First-principles data

Compound, Space group, Functional, Result
tungsten molybdenum rhenium selenide (W2MoReSe8), No. 6, PBE+D3(BJ), cell volume (12 atoms) 243.1 Å³; volume per atom 20.26 Å³
thallium lead chloride (Tl2PbCl6), No. 164, mBEEF, unit cell volume 282.6 Å³; number of formula units Z 1
lanthanum manganese iron silicide (La2Mn3FeSi4), No. 115, DFT (PBE), conventional cell volume (Z = 1) 169.4 Å³
barium lutetium oxide (BaLu2O4), No. 62, r2SCAN meta-GGA, volume of the unit cell 415.2 Å³; number of atoms in the cell 28; volume per atom 14.83 Å³
simple cubic silicon, -, DFT (PBEsol), volume of the unit cell (1 atom) 15.95 Å³; volume per atom 15.95 Å³
RbInSeS, P2/m, DFT (PBEsol), volume of the unit cell (8 atoms) 212.7 Å³
sodium palladium iodide (Na6PdI8), No. 139, r2SCAN+rVV10, unit cell volume (Z = 2) 998.7 Å³
barium rhodium oxide (Ba2RhO4), No. 142, r2SCAN meta-GGA, conventional cell volume (56 atoms) 855.7 Å³
cesium mercury iodide (Cs3HgI5), No. 61, r2SCAN+rVV10, cell volume V (Z = 8) 3426 Å³; volume per atom 47.58 Å³
Sr5Sb3Cl, P63/mcm, DFT (PBE), conventional cell volume 601.6 Å³; number of formula units Z 2; volume per atom 33.42 Å³
anti-CdI2-type dititanium oxide, -, PET-MAD-S 1.6 (machine-learned potential), conventional cell volume 36.44 Å³; number of formula units Z 1; volume per atom 12.15 Å³
dhcp palladium, No. 194, DFT (PBEsol), volume of the unit cell 58.26 Å³; number of atoms in the cell 4; volume per atom 14.56 Å³
LuAgOSe, P4/nmm, SevenNet-l3i5 (machine-learned potential), unit cell volume (Z = 2) 144.0 Å³
CaCu2In, Pnma, r2SCAN meta-GGA, volume of the unit cell 324.2 Å³; number of atoms in the cell 16
hafnium platinum silicide (HfPtSi), No. 216, DFT (PBEsol), cell volume V (12 atoms) 220.3 Å³
C12H6Br4O4S, No. 15, r2SCAN+rVV10, volume of the unit cell (108 atoms) 1464 Å³
SiO2 (silicon dioxide), No. 46, r2SCAN meta-GGA, unit cell volume (Z = 8) 428.6 Å³
thallium yttrium indium chloride (TlYIn2Cl6), No. 14, r2SCAN+rVV10, cell volume (Z = 2) 602.4 Å³
Ga2TeSe, No. 186, PET-OMAD-S+D3(BJ) (machine-learned potential), cell volume V 203.4 Å³; number of atoms in the cell 8
bcc iridium, -, DFT-LDA, unit-cell volume 28.51 Å³; number of atoms in the cell 2
cesium lithium rhodium iodide (Cs2LiRhI6), No. 164, r2SCAN+rVV10, volume of the unit cell 376.6 Å³; number of formula units Z 1
CuHgGe2P3As, No. 1, DFT (PBEsol), conventional cell volume 166.8 Å³; number of formula units Z 1
dolomite-type BaB2TiO6, -, DFT (PBE), "volume of the unit cell (hexagonal axes, Z = 3) 375.0 Å³"
chromium tantalum tungsten oxide (Cr2TaWO8), No. 44, r2SCAN meta-GGA, cell volume (Z = 2) 258.2 Å³
Mn4Ni3Pd intermetallic, No. 229, MACE-MPA-0 (machine-learned potential), cell volume V 213.4 Å³; number of atoms in the cell 16
Cd3SSeTe, Imm2, rev-vdW-DF2, unit-cell volume (12 atoms) 362.8 Å³; volume per atom 30.23 Å³
scandium ruthenium germanide (ScRu2Ge2), No. 139, r2SCAN meta-GGA, unit cell volume (Z = 2) 168.3 Å³
Na2PbNP, No. 123, PET-OMat-S (machine-learned potential), volume of the unit cell (5 atoms) 99.83 Å³; volume per atom 19.97 Å³
YZrZn4 intermetallic, No. 216, DFT (PBEsol), volume of the unit cell 410.7 Å³; number of formula units Z 4; volume per atom 17.11 Å³
CuAl2-type diiron boride, -, HSEsol, volume of the conventional unit cell (12 atoms) 110.3 Å³; volume per atom 9.191 Å³
beryllium mercury zinc selenide (BeHgZn3Se5), No. 44, r2SCAN meta-GGA, conventional cell volume (Z = 2) 456.0 Å³
Ni6PtPd intermetallic, No. 225, DFT (PBEsol), unit cell volume (32 atoms) 370.7 Å³; volume per atom 11.59 Å³